Calculations on LaCuGa4 (space group Cmcm, no. 63) with r2SCAN yield an absorptive part of the interband relative permittivity at 3 eV of 13 and an absorptive part of the interband relative permittivity at 5 eV of 6.7.

Calculations on K2GaCl4F (space group P4/mmm, no. 123) with r2SCAN+rVV10 shifted to the HSE06 gap yield an energy at which direct absorption first reaches 1 per micrometre of 5.37 eV, a calculated absorption onset relative to the band gap of 0.57 eV, an energy at which direct absorption first reaches 10 per micrometre of 6.95 eV, a coefficient of direct absorption for 589 nm light of 0.00 per μm and a maximum theoretical PV efficiency for a 0.5-micrometer-thick absorber (direct absorption only) of 0.0 %.